DFT results

* Sr₂Ni₄InSb₃ (strontium nickel indium antimonide) (P4̄m2): r2SCAN nearest neighbours (Ni–Sb) 2.56 Å, nearest neighbours (Ni–In) 2.59 Å, nearest neighbours (Sr–Ni) 3.34 Å
* K2NaInP2 (Ibam): r²SCAN+rVV10 nearest neighbours (In–P) 2.63 Å, nearest neighbours (Na–P) 2.90 Å, nearest neighbours (K–P) 3.33 Å
* Co₄MnS₈ (cobalt manganese sulfide) (C2/m): r2SCAN nearest neighbours (Co–S) 2.20 Å, nearest neighbours (Mn–S) 2.39 Å
* LaMnAs₂ (lanthanum manganese arsenide) (I4/mmm): r2SCAN nearest neighbours (Mn–As) 2.57 Å, nearest neighbours (As–As) 2.92 Å, nearest neighbours (La–As) 3.03 Å
* Li₂NbVS₄ (lithium niobium vanadium sulfide) (P6̄m2): r2SCAN nearest neighbours (V–S) 2.42 Å, nearest neighbours (Nb–S) 2.49 Å, nearest neighbours (Li–S) 2.54 Å
* Na₃SF (Pnma): r2SCAN nearest neighbours (Na–F) 2.24 Å, nearest neighbours (Na–S) 2.77 Å
* RbAgOsBr₆ (rubidium silver osmium bromide) (C2): r²SCAN+rVV10 nearest neighbours (Os–Br) 2.48 Å, nearest neighbours (Ag–Br) 2.79 Å, nearest neighbours (Rb–Br) 3.32 Å
* KEuHgSe3 (Cmcm): r²SCAN+rVV10 nearest neighbours (Hg–Se) 2.60 Å, nearest neighbours (Eu–Se) 2.96 Å, nearest neighbours (K–Se) 3.29 Å
* RbCoRhSe3 (P21/m): r2SCAN nearest neighbours (Co–Se) 2.36 Å, nearest neighbours (Rh–Se) 2.47 Å, nearest neighbours (Rb–Se) 3.43 Å
* CaCoGe₃ (calcium cobalt germanide) (I4mm): r2SCAN nearest neighbours (Co–Ge) 2.24 Å, nearest neighbours (Ca–Ge) 3.10 Å
* Ca2PdAg (P21/m): r2SCAN nearest neighbours (Pd–Ag) 2.79 Å, nearest neighbours (Ca–Pd) 3.07 Å
* RbTlS (rubidium thallium sulfide) (Pnma): r²SCAN+rVV10 nearest neighbours (Tl–S) 2.82 Å, nearest neighbours (Rb–S) 3.32 Å
* KFePd₃O₈ (potassium iron palladium oxide) (Cm): r2SCAN nearest neighbours (Fe–O) 1.91 Å, nearest neighbours (Pd–O) 1.96 Å, nearest neighbours (K–O) 2.87 Å
* Cu₂Ca₃O₄F₂ (I4/mmm): r²SCAN+U nearest neighbours (Cu–O) 1.91 Å, nearest neighbours (Ca–F) 2.24 Å, nearest neighbours (Ca–O) 2.43 Å
* LaCePt₂Sb₂ (lanthanum cerium platinum antimonide) (P3m1): r²SCAN+rVV10 nearest neighbours (Pt–Sb) 2.65 Å, nearest neighbours (Ce–Pt) 3.16 Å, nearest neighbours (La–Pt) 3.22 Å
* Pd8Au2Te (Immm): r2SCAN nearest neighbours (Pd–Te) 2.55 Å, nearest neighbours (Pd–Au) 2.74 Å, nearest neighbours (Pd–Pd) 2.74 Å
* marcasite-type MnSb₂ (Pnnm): r2SCAN nearest neighbours (Mn–Sb) 2.71 Å
* Mn-Fe compound Mn₂Fe (I4/mmm): r2SCAN nearest neighbours (Fe–Fe) 2.67 Å, nearest neighbours (Mn–Mn) 2.67 Å
* CuMn₂O₆ (copper manganese oxide) (P3̄1m): r²SCAN+U nearest neighbours (Mn–O) 1.87 Å, nearest neighbours (Cu–O) 2.02 Å
* SrRhN (P42/mmc): r2SCAN nearest neighbours (Rh–N) 1.88 Å, nearest neighbours (Sr–N) 2.71 Å
* Nd-Au-In compound NdAu₂In₄ (Pnma): r2SCAN nearest neighbours (Au–In) 2.80 Å, nearest neighbours (Nd–In) 3.29 Å
* MgPdPtZn (I-4m2): r2SCAN nearest neighbours (Mg–Pd) 2.69 Å, nearest neighbours (Mg–Pt) 2.69 Å, nearest neighbours (Pd–Zn) 2.69 Å
* TaPtS₅ (tantalum platinum sulfide) (Cmcm): r²SCAN+rVV10 nearest neighbours (Pt–S) 2.37 Å, nearest neighbours (Ta–S) 2.48 Å
* Mn-Ir-In compound MnIr₆In₅ (Cmmm): r2SCAN nearest neighbours (Ir–In) 2.73 Å, nearest neighbours (Mn–Ir) 2.74 Å
* Mg3Zn3Ga8 (Immm): r2SCAN nearest neighbours (Ga–Ga) 2.53 Å, nearest neighbours (Zn–Ga) 2.66 Å, nearest neighbours (Zn–Zn) 2.67 Å, nearest neighbours (Mg–Ga) 2.98 Å, nearest neighbours (Mg–Zn) 2.98 Å
* Pt-Au-Zn compound Pt₂AuZn₄ (Cmmm): r2SCAN nearest neighbours (Zn–Zn) 2.54 Å, nearest neighbours (Pt–Zn) 2.62 Å, nearest neighbours (Au–Zn) 2.63 Å
* Ni₁₅SnGe₄ (nickel tin germanide) (P4/mmm): r2SCAN nearest neighbours (Ni–Ge) 2.48 Å, nearest neighbours (Ni–Ni) 2.49 Å, nearest neighbours (Ni–Sn) 2.52 Å
* ZnNiTe (zinc nickel telluride) (R3m): r²SCAN+rVV10 nearest neighbours (Zn–Ni) 2.38 Å, nearest neighbours (Ni–Te) 2.50 Å
* La-Ni-In compound La₂Ni₂In (Pbam): r2SCAN nearest neighbours (Ni–Ni) 2.45 Å, nearest neighbours (La–Ni) 2.93 Å, nearest neighbours (Ni–In) 2.95 Å
* Sr-Ca-Pd compound SrCa₃Pd (Amm2): r2SCAN nearest neighbours (Ca–Pd) 2.90 Å, nearest neighbours (Sr–Pd) 3.19 Å
* PbPtCrO₆ (lead platinum chromium oxide) (P3̄1c): r2SCAN nearest neighbours (Cr–O) 1.90 Å, nearest neighbours (Pt–O) 1.99 Å, nearest neighbours (Pb–O) 2.23 Å
* Rb₃NpSn₂Te₆ (rubidium neptunium tin telluride) (C2/m): r²SCAN+rVV10 nearest neighbours (Np–Te) 3.06 Å, nearest neighbours (Sn–Te) 3.13 Å, nearest neighbours (Rb–Te) 3.62 Å